Simulation summary

According to BLYP, Al2Ce (space group Fd-3m) has a magnetic moment per formula unit of 0.98 μB.
At the r²SCAN level, Cu5Cr (space group C2/m) shows a total magnetic moment of 0.00 μB per formula unit.